Tb2Y4Ni2Ga (Immm) by GGA-PBE → unit-cell volume (Z = 4) 892.4 Å³
orthorhombic PbPdPt2O6 (Cmmm, orthorhombic) by r²SCAN+rVV10 → unit cell volume 246.9 Å³, number of formula units Z 2
monoclinic In3AsSe3 (Cm, monoclinic) by r²SCAN+rVV10 → unit cell volume (14 atoms) 408.5 Å³
NaSiAsTe (Pca21) by r²SCAN → volume of the conventional unit cell 440.6 Å³, number of atoms in the cell 16
tetragonal SrMgS2 (P4/mmm, tetragonal) by PBEsol+SOC → unit cell volume 90.79 Å³, number of formula units Z 1
LaTh3As4 (Cmmm) by r²SCAN+rVV10 → unit cell volume (Z = 2) 438.7 Å³
Pd2CuSn (P4/mmm) by rev-vdW-DF2 → unit cell volume 61.88 Å³, number of formula units Z 1
trigonal Al7InN8 (P3m1, trigonal) by GGA-PBEsol → cell volume V 176.3 Å³, number of formula units Z 1